Computed values

According to r2SCAN+D4+SOC, InCu₂PSe₄ (I-42m) (remark: doubtful: the gap is so narrow that the bands may be inverted) has a directionally averaged hole effective mass (harmonic mean) of 2.076 mₑ.